compound & space group & system & method & result \\
\hline
BiNi$_2$SbAs$_2$ & P2$_1$ & on the lattice of Pt2BiSbAs2 & PBEsol+DMFT & electronic specific heat coefficient 6.726 mJ/(mol K²) \\
GaLiCl$_3$ & Pnma & - & r2SCAN & vib. entropy (50 K) 22.0 J/(mol K); vib. entropy (100 K) 63.0 J/(mol K); vib. entropy (200 K) 128.5 J/(mol K); vib. entropy (298 K) 173.5 J/(mol K); vib. entropy (600 K) 257.5 J/(mol K); vib. entropy (1000 K) 320.5 J/(mol K) \\
Cu7Al & Fm-3m & - & r2SCAN & vib. entropy (50 K) 17.6 J/(mol K); vib. entropy (100 K) 74.4 J/(mol K); vib. entropy (200 K) 177.6 J/(mol K); vib. entropy (298 K) 249.6 J/(mol K); vib. entropy (600 K) 384.0 J/(mol K); vib. entropy (1000 K) 484.8 J/(mol K) \\
Au4SiSb & P-1 & - & r2SCAN & energy above hull (E$_{hull}$) 24 meV per atom; E$_{coh}$ per atom 3.49 eV atom⁻¹; density of states at the Fermi energy 0.27 per eV per atom; unrenormalised electronic heat capacity coefficient 3.84 mJ/(mol K²); theoretical density 12.74 g/cc; formation energy with SOC -0.013 eV atom⁻¹ \\
GaPt$_7$Ca$_2$P$_3$ & I-4m2 & - & r2SCAN & energy above hull (E$_{hull}$) 0.0 meV per atom; E$_{coh}$ per atom 5.31 eV atom⁻¹; density of states at the Fermi energy 0.31 per eV per atom; unrenormalised electronic heat capacity coefficient 9.6 mJ/(mol K²); theoretical density 12.27 g/cc; formation energy with SOC -0.901 eV atom⁻¹ \\
L12 Rh$_3$V & - & -1.5% uniaxial strain along [111] & PBEsol+DMFT & electronic specific heat coefficient 6.388 mJ/(mol K²) \\
Pb$_3$Pt$_2$PdEu$_2$La & Amm2 & - & r2SCAN & energy above hull (E$_{hull}$) 0.0 meV per atom; E$_{coh}$ per atom 4.45 eV atom⁻¹; density of states at the Fermi energy 0.87 per eV per atom; unrenormalised electronic heat capacity coefficient 18.45 mJ/(mol K²); theoretical density 11.71 g/cc; formation energy with SOC -0.860 eV atom⁻¹ \\
Gd$_5$La$_3$O$_{12}$ & I2$_1$2$_1$2$_1$ & - & r2SCAN & C$_v$(50 K) 82 J/(mol K); C$_v$(100 K) 204 J/(mol K); C$_v$(200 K) 358 J/(mol K); C$_v$(298 K) 422 J/(mol K); C$_v$(600 K) 478 J/(mol K); C$_v$(1000 K) 490 J/(mol K) \\